Simulation summary

ordered Zr₀.₇₅Ti₀.₂₅Bi (P3m1) was studied in r2SCAN meta-GGA, where its unit cell volume (8 atoms) equals 207.8 Å³. YTh₂ (I4/mmm) was studied in r2SCAN meta-GGA, where its unit cell volume equals 195.5 Å³ and its number of formula units Z equals 2. MgNb₂C (R-3m) was studied in PET-MAD-S 1.6 (machine-learned potential), where its conventional cell volume (hexagonal axes, 12 atoms) equals 185.0 Å³. TaRh6Ga (P4/mmm) was studied in PET-OMat-S (machine-learned potential), where its cell volume V equals 116.0 Å³, its number of atoms in the cell equals 8 and its volume per atom equals 14.49 Å³. Within PET-OMat-S (machine-learned potential), TaVC2 (P3m1) is found to have a cell volume V (Z = 3) of 151.1 Å³. Within GGA-PBEsol, Na2BaSiSe4 (I-42m) is found to have a volume of the conventional unit cell (16 atoms) of 437.5 Å³. Ag₃Sn₅Bi₂ (I-43m) was studied in r²SCAN+rVV10, where its cell volume V equals 1033 Å³, its number of formula units Z equals 4 and its volume per atom equals 25.83 Å³. TiSi (P4/mmm) was studied in PET-OMAD-S (machine-learned potential), where its unit cell volume (6 atoms) equals 88.71 Å³. Within GGA-PBE, AuSn₈Sb (C222) is found to have a unit-cell volume (Z = 2) of 566.6 Å³. Within r²SCAN+D3(BJ)-ATM, Hg₆S₂Te₃Se (P1) is found to have a unit-cell volume of 367.9 Å³ and a number of formula units Z of 1. B2 NiMn (Pm-3m) was studied in LAK, where its unit cell volume equals 26.40 Å³ and its number of atoms in the cell equals 2. Ca3La3Pt4 (Amm2) was studied in r2SCAN meta-GGA, where its conventional cell volume (20 atoms) equals 523.8 Å³.